First-principles data

| formula | space group | functional | density of states within about 0.4 eV of the Fermi level [states/eV per atom] |
|---|---|---|---|
| Fe1 Mn1 Mo2 V4 | Pmm2, orthorhombic | rVV10 | 0.742 |